With r2SCAN+U, we obtain for W2CrNaO8 (space group P2/c) an elastic constant C46 of -17.7 GPa.
With r2SCAN+rVV10, we obtain for GeSbS (space group C2/m) an elastic constant C11 of 47.4 GPa, an elastic constant C12 of 7.5 GPa, an elastic constant C13 of 14.0 GPa, an elastic constant C22 of 152 GPa, an elastic constant C23 of 7.6 GPa and an elastic constant C33 of 34.8 GPa.
With r²SCAN, we obtain for Ba3Sc2Ge4O14 (space group C2) an elastic constant C11 of 146 GPa, an elastic constant C12 of 70.8 GPa, an elastic constant C13 of 64.4 GPa, an elastic constant C22 of 155 GPa, an elastic constant C23 of 65.8 GPa and an elastic constant C33 of 157 GPa.
With r²SCAN, we obtain for CaY2F8 (space group Fmm2) (remark: elastically unstable) an elastic constant C11 of 158 GPa, an elastic constant C12 of 28.0 GPa, an elastic constant C13 of 38.0 GPa, an elastic constant C22 of 142 GPa, an elastic constant C23 of 72.7 GPa and an elastic constant C33 of 113 GPa.
With r²SCAN, we obtain for Ta2Mo2C3 (space group C2/m) an elastic constant C11 of 429 GPa, an elastic constant C12 of 149 GPa, an elastic constant C13 of 172 GPa, an elastic constant C22 of 500 GPa, an elastic constant C23 of 127 GPa and an elastic constant C33 of 489 GPa.
With r²SCAN, we obtain for YCu4Si2 (space group Cmmm) an elastic constant C11 of 234 GPa, an elastic constant C12 of 110 GPa, an elastic constant C13 of 46.1 GPa, an elastic constant C22 of 194 GPa, an elastic constant C23 of 106 GPa and an elastic constant C33 of 229 GPa.
Calculations on ordered WSe0.5S1.5 (space group Pm) with r2SCAN+rVV10 yield an elastic constant C44 of 14.9 GPa, an elastic constant C55 of 15.1 GPa, an elastic constant C66 of 93.2 GPa, an elastic constant C15 of 3.8 GPa, an elastic constant C25 of -3.7 GPa and an elastic constant C35 of 0.1 GPa.
Calculations on Ga2Sr5N4 (space group Cmce) with r²SCAN yield an elastic constant C11 of 111 GPa, an elastic constant C12 of 34.3 GPa, an elastic constant C13 of 24.6 GPa, an elastic constant C22 of 114 GPa, an elastic constant C23 of 34.7 GPa and an elastic constant C33 of 101 GPa.